| Compound | Space group | Theory | Unit cell volume [Å³] | Number of atoms in the cell |
|---|---|---|---|---|
| K₂SbNbO₆ | Fm3̄m | PBEsol | 503.9 | 40 |